Computed values

Calculations on AgTeSe₃ [C2/m] with HSE06+SOC yield an intrinsic electrical conductivity in the most conductive direction divided by the relaxation time at room temperature of 0.16 ×10¹⁸ per Ω m s, an intrinsic electrical conductivity in the most conductive direction divided by the relaxation time at 600 K of 2.1 ×10¹⁸ per Ω m s, an intrinsic electrical conductivity in the most conductive direction divided by the relaxation time at 900 K of 6.5 ×10¹⁸ per Ω m s, a relaxation-time-normalized conductivity at room temperature (undoped, second-highest principal value) of 0.081 ×10¹⁸ per Ω m s, a relaxation-time-normalized conductivity at 600 K (undoped, second-highest principal value) of 1.1 ×10¹⁸ per Ω m s and a relaxation-time-normalized conductivity at 900 K (undoped, second-highest principal value) of 2.8 ×10¹⁸ per Ω m s. Calculations on Hf2ZrN4 [Cmcm] with r2SCAN+SOC (remark: The undoped crystal's own electrons and holes change the coefficient by 10 μV/K or more up to 10¹⁸ per cm³ at 300 K, up to 10¹⁹ at 600 K and up to 10²⁰ at 900 K, and the second set's often at heavier doping and lower temperature too. Those values, of which some even have their sign reversed, hang on the gap, and on giving electrons and holes the same relaxation time. r2SCAN usually makes a gap too narrow. HSE06 gives these bands a gap of 0.72 eV) yield an undoped conductivity σ divided by scattering time τ at room temperature of 0.019 ×10¹⁸ per Ω m s, an undoped conductivity σ divided by scattering time τ at 600 K of 0.55 ×10¹⁸ per Ω m s and an undoped conductivity σ divided by scattering time τ at 900 K of 2.1 ×10¹⁸ per Ω m s. Calculations on BaCuN [C2/c] with HSE06+SOC yield a σ3/τ (undoped, 300 K) of 1.9e-05 ×10¹⁸ per Ω m s, a σ3/τ (undoped, 600 K) of 0.013 ×10¹⁸ per Ω m s and a σ3/τ (undoped, 900 K) of 0.15 ×10¹⁸ per Ω m s. Calculations on BaAg₂GeTe₃S [P1] with HSE06+SOC yield an undoped conductivity σ divided by scattering time τ at room temperature of 3.7e-06 ×10¹⁸ per Ω m s, an undoped conductivity σ divided by scattering time τ at 600 K of 0.0054 ×10¹⁸ per Ω m s and an undoped conductivity σ divided by scattering time τ at 900 K of 0.077 ×10¹⁸ per Ω m s. Calculations on ordered Hg₀.₅Zn₀.₅S [P4̄m2] with HSE06+SOC yield an undoped conductivity σ divided by scattering time τ at 900 K of 0.00042 ×10¹⁸ per Ω m s. Calculations on CaRu₂As₂ [I4/mmm] with r2SCAN+SOC (remark: The undoped crystal's own electrons and holes change the coefficient by 10 μV/K or more up to 10²¹ per cm³ at 300 K, up to 10²¹ at 600 K and up to 10²¹ at 900 K, and the second set's often at heavier doping and lower temperature too. Those values, of which some even have their sign reversed, hang on the overlap, and on giving electrons and holes the same relaxation time. r2SCAN can close a real gap. HSE06 gives these bands no gap) yield an undoped conductivity σ divided by scattering time τ at room temperature of 300 ×10¹⁸ per Ω m s, an undoped conductivity σ divided by scattering time τ at 600 K of 300 ×10¹⁸ per Ω m s and an undoped conductivity σ divided by scattering time τ at 900 K of 300 ×10¹⁸ per Ω m s. With HSE06+SOC, we obtain for cobalt diphosphide [P2₁/c] an undoped conductivity σ divided by scattering time τ at 600 K of 0.0087 ×10¹⁸ per Ω m s and an undoped conductivity σ divided by scattering time τ at 900 K of 0.22 ×10¹⁸ per Ω m s. Calculations on LaOSe [Cmce] with HSE06+SOC yield a relaxation-time-normalized electrical conductivity of the undoped crystal parallel to the a axis at 900 K of 6.7e-05 ×10¹⁸ per Ω m s, a σb/τ (undoped, 900 K) of 0.0085 ×10¹⁸ per Ω m s and an undoped electrical conductivity over relaxation time along the c axis at 900 K of 0.0086 ×10¹⁸ per Ω m s. Calculations on SrMg₃Si₂ [C2/m] with HSE06+SOC yield an intrinsic electrical conductivity in the most conductive direction divided by the relaxation time at room temperature of 190 ×10¹⁸ per Ω m s, an intrinsic electrical conductivity in the most conductive direction divided by the relaxation time at 600 K of 190 ×10¹⁸ per Ω m s, an intrinsic electrical conductivity in the most conductive direction divided by the relaxation time at 900 K of 180 ×10¹⁸ per Ω m s, a relaxation-time-normalized conductivity at room temperature (undoped, second-highest principal value) of 190 ×10¹⁸ per Ω m s, a relaxation-time-normalized conductivity at 600 K (undoped, second-highest principal value) of 180 ×10¹⁸ per Ω m s and a relaxation-time-normalized conductivity at 900 K (undoped, second-highest principal value) of 160 ×10¹⁸ per Ω m s. With r2SCAN+SOC, we obtain for HgCd₅O₆ [C2/m] (remark: The undoped crystal's own electrons and holes change the coefficient by 10 μV/K or more up to 10²¹ per cm³ at 300 K, up to 10²¹ at 600 K and up to 10²¹ at 900 K, and the second set's often at heavier doping and lower temperature too. Those values hang on the overlap, and on giving electrons and holes the same relaxation time. r2SCAN can close a real gap) an undoped conductivity σ divided by scattering time τ at room temperature of 14 ×10¹⁸ per Ω m s, an undoped conductivity σ divided by scattering time τ at 600 K of 20 ×10¹⁸ per Ω m s and an undoped conductivity σ divided by scattering time τ at 900 K of 24 ×10¹⁸ per Ω m s. With r2SCAN+SOC, we obtain for Pd₃TlH [Pm3̄m] (remark: The undoped crystal's own electrons and holes change the coefficient by 10 μV/K or more up to 10²¹ per cm³ at 300 K, up to 10²¹ at 600 K and up to 10²¹ at 900 K, and the second set's often at heavier doping and lower temperature too. Those values hang on the overlap, and on giving electrons and holes the same relaxation time. r2SCAN can close a real gap. HSE06 gives these bands no gap) an undoped conductivity σ divided by scattering time τ at room temperature of 140 ×10¹⁸ per Ω m s, an undoped conductivity σ divided by scattering time τ at 600 K of 140 ×10¹⁸ per Ω m s and an undoped conductivity σ divided by scattering time τ at 900 K of 140 ×10¹⁸ per Ω m s. With HSE06+SOC, we obtain for pyrargyrite (silver thioantimonite) [R3c] an undoped conductivity σ divided by scattering time τ at 900 K of 0.00024 ×10¹⁸ per Ω m s. With HSE06+SOC, we obtain for CdGaSbTe [R3m] an undoped conductivity σ divided by scattering time τ at room temperature of 0.00020 ×10¹⁸ per Ω m s, an undoped conductivity σ divided by scattering time τ at 600 K of 0.034 ×10¹⁸ per Ω m s and an undoped conductivity σ divided by scattering time τ at 900 K of 0.24 ×10¹⁸ per Ω m s. With r2SCAN+SOC, we obtain for Sm₃AlC [Pm3̄m] (remark: The undoped crystal's own electrons and holes change the coefficient by 10 μV/K or more up to 10²⁰ per cm³ at 300 K, up to 10²¹ at 600 K and up to 10²¹ at 900 K, and the second set's often at heavier doping and lower temperature too. Those values hang on the overlap, and on giving electrons and holes the same relaxation time. r2SCAN can close a real gap) an undoped conductivity σ divided by scattering time τ at room temperature of 23 ×10¹⁸ per Ω m s, an undoped conductivity σ divided by scattering time τ at 600 K of 34 ×10¹⁸ per Ω m s and an undoped conductivity σ divided by scattering time τ at 900 K of 48 ×10¹⁸ per Ω m s. Calculations on AgBi₂RhO₆ [R3] with HSE06+SOC yield a relaxation-time-normalized electrical conductivity of the undoped crystal parallel to the a axis at 600 K of 0.0048 ×10¹⁸ per Ω m s, a relaxation-time-normalized electrical conductivity of the undoped crystal parallel to the a axis at 900 K of 0.13 ×10¹⁸ per Ω m s, an undoped electrical conductivity over relaxation time along the c axis at 600 K of 0.0035 ×10¹⁸ per Ω m s and an undoped electrical conductivity over relaxation time along the c axis at 900 K of 0.091 ×10¹⁸ per Ω m s. With r2SCAN+SOC, we obtain for BaZnAsF [P4/nmm] (remark: The undoped crystal's own electrons and holes change the coefficient by 10 μV/K or more up to 10¹⁸ per cm³ at 600 K and up to 10¹⁹ at 900 K, and the second set's often at heavier doping and lower temperature too. Those values, of which some even have their sign reversed, hang on the gap, and on giving electrons and holes the same relaxation time. r2SCAN usually makes a gap too narrow. HSE06 gives these bands a gap of 0.91 eV) a relaxation-time-normalized electrical conductivity of the undoped crystal parallel to the a axis at room temperature of 0.00025 ×10¹⁸ per Ω m s, a relaxation-time-normalized electrical conductivity of the undoped crystal parallel to the a axis at 600 K of 0.081 ×10¹⁸ per Ω m s, a relaxation-time-normalized electrical conductivity of the undoped crystal parallel to the a axis at 900 K of 0.70 ×10¹⁸ per Ω m s, an undoped electrical conductivity over relaxation time along the c axis at room temperature of 9.8e-06 ×10¹⁸ per Ω m s, an undoped electrical conductivity over relaxation time along the c axis at 600 K of 0.0022 ×10¹⁸ per Ω m s and an undoped electrical conductivity over relaxation time along the c axis at 900 K of 0.014 ×10¹⁸ per Ω m s. Calculations on K2SiAs2 [Ibam] with HSE06+SOC yield an undoped conductivity σ divided by scattering time τ at 900 K of 0.00023 ×10¹⁸ per Ω m s. Calculations on Ca₆Si₂O [Fm3̄m] with HSE06+SOC yield an undoped conductivity σ divided by scattering time τ at 600 K of 0.014 ×10¹⁸ per Ω m s and an undoped conductivity σ divided by scattering time τ at 900 K of 0.25 ×10¹⁸ per Ω m s. With r2SCAN+SOC, we obtain for vanadium nitride [I4₁md] (remark: The undoped crystal's own electrons and holes change the coefficient by 10 μV/K or more up to 10¹⁹ per cm³ at 300 K, up to 10²⁰ at 600 K and up to 10²⁰ at 900 K, and the second set's often at heavier doping and lower temperature too. Those values hang on the gap, and on giving electrons and holes the same relaxation time. r2SCAN usually makes a gap too narrow. HSE06 gives these bands a gap of 0.34 eV) a relaxation-time-normalized electrical conductivity of the undoped crystal parallel to the a axis at room temperature of 1.1 ×10¹⁸ per Ω m s, a relaxation-time-normalized electrical conductivity of the undoped crystal parallel to the a axis at 600 K of 6.2 ×10¹⁸ per Ω m s, a relaxation-time-normalized electrical conductivity of the undoped crystal parallel to the a axis at 900 K of 14 ×10¹⁸ per Ω m s, an undoped electrical conductivity over relaxation time along the c axis at room temperature of 0.50 ×10¹⁸ per Ω m s, an undoped electrical conductivity over relaxation time along the c axis at 600 K of 3.1 ×10¹⁸ per Ω m s and an undoped electrical conductivity over relaxation time along the c axis at 900 K of 7.7 ×10¹⁸ per Ω m s. With r2SCAN+SOC, we obtain for wurtz-stannite Cu₂HgSiS₄ (remark: The undoped crystal's own electrons and holes change the coefficient by 10 μV/K or more up to 10¹⁸ per cm³ at 600 K and up to 10¹⁹ at 900 K, and the second set's often at heavier doping and lower temperature too. Those values, of which some even have their sign reversed, hang on the gap, and on giving electrons and holes the same relaxation time. r2SCAN usually makes a gap too narrow. HSE06 gives these bands a gap of 1.64 eV) a relaxation-time-normalized electrical conductivity of the undoped crystal parallel to the a axis at 600 K of 0.0058 ×10¹⁸ per Ω m s, a relaxation-time-normalized electrical conductivity of the undoped crystal parallel to the a axis at 900 K of 0.12 ×10¹⁸ per Ω m s, a σb/τ (undoped, 600 K) of 0.0026 ×10¹⁸ per Ω m s, a σb/τ (undoped, 900 K) of 0.050 ×10¹⁸ per Ω m s, an undoped electrical conductivity over relaxation time along the c axis at 600 K of 0.0044 ×10¹⁸ per Ω m s and an undoped electrical conductivity over relaxation time along the c axis at 900 K of 0.088 ×10¹⁸ per Ω m s. Calculations on Ir₄Si₅ [P2₁/m] with r2SCAN+SOC (remark: The undoped crystal's own electrons and holes change the coefficient by 10 μV/K or more up to 10²¹ per cm³ at 300 K, up to 10²¹ at 600 K and up to 10²¹ at 900 K, and the second set's often at heavier doping and lower temperature too. Those values, of which some even have their sign reversed, hang on the overlap, and on giving electrons and holes the same relaxation time. HSE06 gives these bands no gap) yield a σ3/τ (undoped, 300 K) of 86 ×10¹⁸ per Ω m s, a σ3/τ (undoped, 600 K) of 84 ×10¹⁸ per Ω m s and a σ3/τ (undoped, 900 K) of 82 ×10¹⁸ per Ω m s. Calculations on Ba₅Cd₂Sb₄O₂ [C2/m] with r2SCAN+SOC (remark: The undoped crystal's own electrons and holes change the coefficient by 10 μV/K or more up to 10¹⁸ per cm³ at 300 K, up to 10²⁰ at 600 K and up to 10²⁰ at 900 K, and the second set's often at heavier doping and lower temperature too. Those values, of which some even have their sign reversed, hang on the gap, and on giving electrons and holes the same relaxation time. r2SCAN usually makes a gap too narrow. HSE06 gives these bands a gap of 0.37 eV) yield a σ3/τ (undoped, 300 K) of 0.035 ×10¹⁸ per Ω m s, a σ3/τ (undoped, 600 K) of 0.34 ×10¹⁸ per Ω m s and a σ3/τ (undoped, 900 K) of 0.73 ×10¹⁸ per Ω m s. With r2SCAN+SOC, we obtain for CaMoN₃ [C2/m] (remark: The undoped crystal's own electrons and holes change the coefficient by 10 μV/K or more up to 10¹⁹ per cm³ at 900 K, and the second set's often at heavier doping and lower temperature too. Those values hang on the gap, and on giving electrons and holes the same relaxation time. r2SCAN usually makes a gap too narrow. HSE06 gives these bands a gap of 1.73 eV) an intrinsic electrical conductivity in the most conductive direction divided by the relaxation time at 600 K of 0.00062 ×10¹⁸ per Ω m s, an intrinsic electrical conductivity in the most conductive direction divided by the relaxation time at 900 K of 0.036 ×10¹⁸ per Ω m s, a relaxation-time-normalized conductivity at 600 K (undoped, second-highest principal value) of 0.00039 ×10¹⁸ per Ω m s, a relaxation-time-normalized conductivity at 900 K (undoped, second-highest principal value) of 0.025 ×10¹⁸ per Ω m s, a σ3/τ (undoped, 600 K) of 7.3e-05 ×10¹⁸ per Ω m s and a σ3/τ (undoped, 900 K) of 0.0039 ×10¹⁸ per Ω m s. Calculations on ErCuPb [P6₃mc] with r2SCAN+SOC (remark: The undoped crystal's own electrons and holes change the coefficient by 10 μV/K or more up to 10²⁰ per cm³ at 300 K, up to 10²¹ at 600 K and up to 10²¹ at 900 K, and the second set's often at heavier doping and lower temperature too. Those values, of which some even have their sign reversed, hang on the overlap, and on giving electrons and holes the same relaxation time. r2SCAN can close a real gap. In the DFT code and without spin-orbit coupling, HSE06 gives these bands no gap) yield an undoped conductivity σ divided by scattering time τ at room temperature of 81 ×10¹⁸ per Ω m s, an undoped conductivity σ divided by scattering time τ at 600 K of 80 ×10¹⁸ per Ω m s and an undoped conductivity σ divided by scattering time τ at 900 K of 81 ×10¹⁸ per Ω m s.